Computed values

At the PBEsol+U+SOC level, orthorhombic Fe2BiSbO8 (Immm, orthorhombic) (remark: not the ground state; doubtful: it includes the strain energy of another functional's geometry) shows an energy of mixing from FeBiO4 and FeSbO4 in the Cmmm structure of 5.683 meV/atom.